[r²SCAN] Y4CN (space group C2/m): cell volume = 263.4 Å³, number of atoms in the cell = 12, volume per atom = 21.95 Å³
[r²SCAN] zinc monoxide (ZnO) (space group Cmmm, no. 65): cell volume (12 atoms) = 127.7 Å³